[DFT-r2SCAN] MgCd2SSe2 (space group Immm): V/N = 21 A^3/atom
[DFT-r2SCAN] MnN2Ra (space group #64): mean atomic spin moment of manganese including its induced spin density = 2.37 μ_B
[DFT-r2SCAN] NaCl-type AsSn: theoretical density = 6.77 g cm⁻³, decomposition energy (negative if stable) = 29 meV/atom, cohesion energy = 3.11 eV atom⁻¹, density of states at the Fermi level = 0.31 per eV per atom
[r2SCAN+rVV10] Fe2Te (space group #164): density of states at the Fermi level with spin-orbit coupling = 0.42 per eV per atom
[r2SCAN+rVV10] amorphous ITO (Sn:In = 60:40) (remark: a learned potential made the glass): electronic dielectric constant = 4.36, ε_static = 15.3
[DFT-PBEsol] IrAl2 (space group Fm-3m), -2% uniaxial strain along [111]: near-Fermi-level density of states (DOS, window half-width ≈ 0.2 eV) = 0.421 states/eV per atom, average Fermi velocity = 8.403 10⁵ m/s, total energy per atom referenced to zero strain = 3.008 meV/atom, longitudinal stress in uniaxial tension (+) or compression (−) = -2.756 GPa
[an estimate of Ce³⁺'s light (r2SCAN+U ΔSCF and a learned potential's force constants, scaled to measurement)] AlLiN2Sr (space group #14): estimated Ce³⁺ 5d–4f photoluminescence (PL) energy = 1.74 eV
[DFT-r2SCAN] ordered Ni2Ge0.5Si0.5 (space group #62): volume-specific absorption cross-section σ_abs/V of a small sphere in H₂O (400–700 nm) = 16 μm²/μm³, volume-specific absorption cross-section σ_abs/V of a small sphere in H₂O (700–1350 nm) = 4.0 μm²/μm³